{"compound": "NiAlO3", "space_group": "R-3, #148", "method": "WC", "density of states within about 0.2 eV of the Fermi level [states/eV per atom]": 0.491, "spin polarisation near the Fermi level [%]": 100, "largest spin moment on one atom [μB]": 0.804}
{"compound": "PtZrSe3Te", "space_group": "Pm", "system": "-0.75% uniaxial strain along [001]", "method": "DFT (LDA)", "density of states within about 0.2 eV of the Fermi level [states/eV per atom]": 0.197}
{"compound": "TiCo4Al3", "space_group": "I4/mmm, #139", "system": "under 12 GPa", "method": "DFT (PBEsol)", "density of states within about 0.2 eV of the Fermi level [states/eV per atom]": 0.722, "spin polarisation near the Fermi level [%]": 16.85, "largest spin moment on one atom [μB]": 0.114}
{"compound": "Ag2SrO2", "space_group": "P-3m1, #164", "method": "BLYP", "density of states within about 0.2 eV of the Fermi level [states/eV per atom]": 0.496, "shear modulus (Hill average) [GPa]": 27.48, "Young's modulus (Hill average) [GPa]": 73.31, "elastic constant C11 [GPa]": 115.8, "elastic constant C12 [GPa]": 47.88, "elastic constant C13 [GPa]": 61.80}
{"compound": "YNi2Ga", "system": "(11-20)-cut slab, roughly 12 angstroms thick, using the ordered phase's crystallographic axes, outermost gallium atoms replaced by indium", "method": "DFT (r2SCAN)", "density of states within about 0.2 eV of the Fermi level [states/eV per atom]": 0.672}
{"compound": "TiP-type ZrAs", "space_group": "P63/mmc, #194", "method": "DFT (r2SCAN)", "density of states within about 0.2 eV of the Fermi level [states/eV per atom]": 0.324}
{"compound": "CoNi2PdGe4", "space_group": "Pm, #6", "method": "DFT (r2SCAN)", "density of states within about 0.2 eV of the Fermi level [states/eV per atom]": 0.302}
{"compound": "NpN", "space_group": "Fm-3m, #225", "system": "(001) slab, 19.2-Å-thick slab", "method": "DFT (PBEsol)", "density of states within about 0.2 eV of the Fermi level [states/eV per atom]": 2.222, "spin polarisation near the Fermi level [%]": 75.97}